Computed values

- BaAgBi (P-6m2): GGA-PBEsol standard entropy at 298.15 K 155.52 J/(mol K)
- intermetallic La2Ni3InSn4 (No. 115): r²SCAN energy above the ground-state hull 62 meV atom⁻¹, cohesive energy (E_coh) 4.27 eV/atom, DOS at the Fermi level 0.43 per eV per atom, unrenormalized Sommerfeld coefficient γ_0 10.1 mJ/(mol K²), crystallographic density D_x 7.95 g/cm³, DFT+SOC formation energy -0.541 eV/atom
- intermetallic VNiPd6 (No. 123): PBEsol+DMFT Sommerfeld coefficient 28.544 mJ/(mol K²)
- intermetallic LuNiSn4 (No. 65): r²SCAN energy above the ground-state hull 68 meV atom⁻¹, cohesive energy (E_coh) 3.94 eV/atom, DOS at the Fermi level 0.37 per eV per atom, unrenormalized Sommerfeld coefficient γ_0 5.28 mJ/(mol K²), crystallographic density D_x 8.67 g/cm³, DFT+SOC formation energy -0.269 eV/atom
- ClF6K (No. 148): r²SCAN C_V at 50 K 53.6 J/(mol K), C_V at 100 K 101.6 J/(mol K), C_V at 200 K 150.4 J/(mol K), C_V at 298 K 171.2 J/(mol K), C_V at 600 K 191.2 J/(mol K), C_V at 1000 K 196.0 J/(mol K)
- VW4Mo (C2/m): r²SCAN energy above the ground-state hull 7 meV atom⁻¹, cohesive energy (E_coh) 7.10 eV/atom, DOS at the Fermi level 0.40 per eV per atom, unrenormalized Sommerfeld coefficient γ_0 5.64 mJ/(mol K²), crystallographic density D_x 15.87 g/cm³, DFT+SOC formation energy -0.058 eV/atom
- intermetallic LaZn2Ga5 (No. 71): r²SCAN energy above the ground-state hull 115 meV atom⁻¹, cohesive energy (E_coh) 2.90 eV/atom, DOS at the Fermi level 0.30 per eV per atom, unrenormalized Sommerfeld coefficient γ_0 5.60 mJ/(mol K²), crystallographic density D_x 6.74 g/cm³
- barium tin antimonide BaSn2Sb2 (No. 166): r2SCAN+rVV10 energy above the ground-state hull 2 meV atom⁻¹, cohesive energy (E_coh) 3.49 eV/atom, DOS at the Fermi level 0.008 per eV per atom, unrenormalized Sommerfeld coefficient γ_0 0.095 mJ/(mol K²), crystallographic density D_x 6.05 g/cm³, DFT+SOC formation energy -0.541 eV/atom
- N-melilite (N4O3Si3Y2): r²SCAN C_V at 50 K 22 J/(mol K), C_V at 100 K 70 J/(mol K), C_V at 200 K 143 J/(mol K), C_V at 298 K 192 J/(mol K), C_V at 600 K 259 J/(mol K), C_V at 1000 K 283 J/(mol K)
- intermetallic LaScAl (No. 129): r²SCAN energy above the ground-state hull 82 meV atom⁻¹, cohesive energy (E_coh) 4.12 eV/atom, DOS at the Fermi level 0.74 per eV per atom, unrenormalized Sommerfeld coefficient γ_0 5.25 mJ/(mol K²), crystallographic density D_x 4.39 g/cm³
- AsBBa3S7 (No. 62): r2SCAN+rVV10 S_vib(50 K) 61 J/(mol K), S_vib(100 K) 157 J/(mol K), S_vib(200 K) 302 J/(mol K), S_vib(298 K) 403 J/(mol K), S_vib(600 K) 596 J/(mol K), S_vib(1000 K) 746 J/(mol K)
- NaAlSe2 (I4/mcm): r²SCAN C_V at 50 K 37.2 J/(mol K), C_V at 100 K 64.4 J/(mol K), C_V at 200 K 85.6 J/(mol K), C_V at 298 K 92.4 J/(mol K), C_V at 600 K 98.0 J/(mol K), C_V at 1000 K 99.2 J/(mol K)
- intermetallic ScAuAl (No. 62): r²SCAN cohesive energy (E_coh) 4.50 eV/atom, DOS at the Fermi level 0.52 per eV per atom, unrenormalized Sommerfeld coefficient γ_0 3.69 mJ/(mol K²), crystallographic density D_x 8.06 g/cm³, DFT+SOC formation energy -0.861 eV/atom
- TiGeSb (P4/nmm): r²SCAN S_vib(50 K) 7.5 J/(mol K), S_vib(100 K) 29.7 J/(mol K), S_vib(200 K) 69.3 J/(mol K), S_vib(298 K) 96.6 J/(mol K), S_vib(600 K) 147.0 J/(mol K), S_vib(1000 K) 184.8 J/(mol K)
- Sr2Zn4Ga3Si (P-4m2): r²SCAN energy above the ground-state hull 54 meV atom⁻¹, cohesive energy (E_coh) 2.63 eV/atom, DOS at the Fermi level 0.36 per eV per atom, unrenormalized Sommerfeld coefficient γ_0 8.4 mJ/(mol K²), crystallographic density D_x 5.63 g/cm³
- V4Zn5 (I4/mmm): r²SCAN C_V at 50 K 49.5 J/(mol K), C_V at 100 K 131.4 J/(mol K), C_V at 200 K 192.6 J/(mol K), C_V at 298 K 209.7 J/(mol K), C_V at 600 K 220.5 J/(mol K), C_V at 1000 K 223.2 J/(mol K)